DFT results

[r2SCAN+rVV10] monoclinic Hg2CdSe3 in No. 9: elastic constant (C46) = -6.3 GPa
[r²SCAN] orthorhombic ZrVB2 in No. 38: elastic constant (C44) = 162 GPa, elastic constant (C55) = 172 GPa, elastic constant (C66) = 193 GPa
[r²SCAN] triclinic Mg13Ag2 in No. 2: elastic constant (C24) = 9.0 GPa, elastic constant (C25) = 8.1 GPa, elastic constant (C26) = -4.3 GPa, elastic constant (C34) = -15.4 GPa, elastic constant (C35) = 5.0 GPa, elastic constant (C36) = 3.4 GPa
[r2SCAN+U+rVV10] dittmarite-type NH4CoPO4·H2O (remark: elastically unstable): elastic constant (C11) = 132 GPa, elastic constant (C12) = 41.1 GPa, elastic constant (C13) = 39.5 GPa, elastic constant (C22) = 78.2 GPa, elastic constant (C23) = 32.0 GPa, elastic constant (C33) = 112 GPa
[r2SCAN+rVV10 and r2SCAN] BiScSe3 in R3m: elastic constant (C11) = 91.0 GPa, elastic constant (C12) = 26.8 GPa, elastic constant (C13) = 16.3 GPa, elastic constant (C33) = 46.1 GPa, elastic constant (C44) = 15.2 GPa, elastic constant (C14) = -5.6 GPa
[r2SCAN+rVV10] triclinic C20H14F4O4 in No. 2: elastic constant (C44) = 21.3 GPa, elastic constant (C55) = 7.9 GPa, elastic constant (C66) = 2.0 GPa, elastic constant (C14) = -1.5 GPa, elastic constant (C15) = 0.0 GPa, elastic constant (C16) = 1.1 GPa
[r²SCAN] Zn3(BO3)2 in P-1: elastic constant (C45) = -14.6 GPa, elastic constant (C46) = -2.1 GPa, elastic constant (C56) = 0.2 GPa
[r²SCAN] triclinic Pb2UO2(PO4)2 in No. 2: elastic constant (C11) = 135 GPa, elastic constant (C12) = 14.2 GPa, elastic constant (C13) = 29.8 GPa, elastic constant (C22) = 81.3 GPa, elastic constant (C23) = 19.2 GPa, elastic constant (C33) = 75.2 GPa
[r²SCAN] Sr2AgCuF8 in P-1: elastic constant (C44) = 33.4 GPa, elastic constant (C55) = 28.2 GPa, elastic constant (C66) = 28.7 GPa, elastic constant (C14) = -5.4 GPa, elastic constant (C15) = 0.0 GPa, elastic constant (C16) = -2.3 GPa
[r²SCAN] orthorhombic ErPt3Al5 in No. 62: elastic constant (C44) = 71.5 GPa, elastic constant (C55) = 30.2 GPa, elastic constant (C66) = 47.4 GPa
[r²SCAN] tetragonal LaCoNiAs2 in No. 129: elastic constant (C11) = 218 GPa, elastic constant (C12) = 76.4 GPa, elastic constant (C13) = 92.5 GPa, elastic constant (C33) = 213 GPa, elastic constant (C44) = 74.7 GPa, elastic constant (C66) = 48.3 GPa
[r2SCAN+rVV10] triclinic ZnGa2Te2S2 in No. 1: elastic constant (C11) = 60.1 GPa, elastic constant (C12) = 31.5 GPa, elastic constant (C13) = 36.5 GPa, elastic constant (C22) = 67.7 GPa, elastic constant (C23) = 35.6 GPa, elastic constant (C33) = 73.1 GPa
[r²SCAN] rhombohedral Ag6AlF12 in No. 148: elastic constant (C15) = -0.1 GPa
[r²SCAN] Nb2Te3 in P21/m: elastic constant (C11) = 67.8 GPa, elastic constant (C12) = 25.5 GPa, elastic constant (C13) = 27.8 GPa, elastic constant (C22) = 113 GPa, elastic constant (C23) = 42.3 GPa, elastic constant (C33) = 107 GPa
[r²SCAN] Cu2InIrO6 in C2/c: elastic constant (C44) = 64.4 GPa, elastic constant (C55) = 34.0 GPa, elastic constant (C66) = 0.1 GPa, elastic constant (C15) = 1.0 GPa, elastic constant (C25) = 5.4 GPa, elastic constant (C35) = -12.2 GPa
[r²SCAN] ZrMnNiSi2 in I-4m2: elastic constant (C11) = 234 GPa, elastic constant (C12) = 111 GPa, elastic constant (C13) = 92.9 GPa, elastic constant (C33) = 251 GPa, elastic constant (C44) = 87.2 GPa, elastic constant (C66) = 81.0 GPa